First-principles data

[r²SCAN+rVV10 with HSE06 band edges] Sr4SeS3 (C2/m), Co on Sr's site, site 4i at 0.37 0 0.13, in the growth that favours it most (remark: further charges may be stable): formation energy in the +3 charge state with the Fermi level at the valence band maximum = 1.27 eV, formation energy in the +2 charge state with the Fermi level at the valence band maximum = 1.43 eV, formation energy in the +1 charge state with the Fermi level at the valence band maximum = 1.44 eV, formation energy in the 0 charge state with the Fermi level at the valence band maximum = 1.74 eV, formation energy in the -1 charge state with the Fermi level at the valence band maximum = 3.74 eV
[r²SCAN] Mg₂BiN (R-3m): ΔHf = -0.62 eV/atom